First-principles data

r2SCAN gives trigonal Ca1 Mn2 P2 in P-3m1 a mean spins with what they induce (Mn) of 4.42 μB.

r2SCAN predicts that tetragonal Nb1 O6 Ru1 Sr2 in P4/mmm has a mean spins with what they induce (Ru) of 1.14 μB.

r2SCAN predicts that Mn2Ga2S5 in P-3m1 has a mean spins with what they induce (Mn) of 4.88 μB.

r²SCAN+U predicts that orthorhombic Cr1 O3 Y1 in Pnma has a mean spins with what they induce (Cr) of 3 μB.

r2SCAN predicts that rhombohedral Co1 Cr1 N2 in R3m has a mean spins with what they induce (Co) of 2 μB and a mean spins with what they induce (Cr) of 1.84 μB.

r²SCAN+U predicts that orthorhombic Ca1 Co1 F4 in Cmmm has a mean spins with what they induce (Co) of 3 μB.

r2SCAN gives monoclinic Te2 V1 in C2/m a mean spins with what they induce (V) of 1.41 μB.

r2SCAN predicts that orthorhombic As2 Ca2 Mn1 in Cmc2<sub>1</sub> has a mean spins with what they induce (Mn) of 4.77 μB.

r2SCAN predicts that rhombohedral Fe1 S6 Ti3 in R-3 has a mean spins with what they induce (Fe) of 2.27 μB.

r²SCAN+U predicts that Y2Cr2O7 in I41/a has a mean spins with what they induce (Cr) of 2 μB.

r2SCAN predicts that tetragonal Mn1 Na1 Sb1 in P4/nmm has a mean spins with what they induce (Mn) of 4.61 μB.

r²SCAN+U gives monoclinic Al1 O4 W1 in P2<sub>1</sub>/c a mean spins with what they induce (W) of 1 μB.